Simulation summary

## Pb$_2$ZrSnO$_6$ (Pmm2)
DFT-PBE results
unit-cell volume: 147.6 Å³
number of formula units Z: 1

## SbB$_7$N$_8$ (Pmm2)
PBE+D3(BJ) results
unit-cell volume: 160.7 Å³
number of formula units Z: 1

## phosphorus trifluoride (Ama2)
HSE06+D3(BJ) results
unit-cell volume (16 atoms): 295.6 Å³
volume per atom: 18.48 Å³

## In$_3$Al$_3$N$_4$As$_2$ (P3m1)
DFT-PBEsol results
unit-cell volume: 200.5 Å³
number of formula units Z: 1
volume per atom: 16.71 Å³

## fcc gallium
DFT (r2SCAN) results
unit-cell volume (4 atoms): 71.50 Å³
volume per atom: 17.87 Å³

## Zr$_4$Au$_3$ (I4/mmm)
DFT (r2SCAN) results
unit-cell volume: 286.3 Å³
number of formula units Z: 2

## Ni$_3$Te$_4$ (C2/m)
DFT (r2SCAN) results
unit-cell volume: 285.3 Å³
number of formula units Z: 2

## Ti$_2$RuSi$_2$ (C2/m)
hybrid DFT (HSE06) results
unit-cell volume (Z = 2): 144.9 Å³

## MoCo$_4$Cu (I422)
EAM (force field) results
unit-cell volume: 160.3 Å³
number of formula units Z: 2

## Ga5N3As2 (R3m)
vdW-DF-cx results
unit-cell volume (hexagonal axes, Z = 3): 479.3 Å³

## SrCaVO$_4$ (I4mm)
DFT-PBE results
unit-cell volume: 178.1 Å³
number of formula units Z: 2
volume per atom: 12.72 Å³

## BaIn4Sn3 (P4/mmm)
DFT-PBE results
unit-cell volume: 259.8 Å³
number of atoms in the cell: 8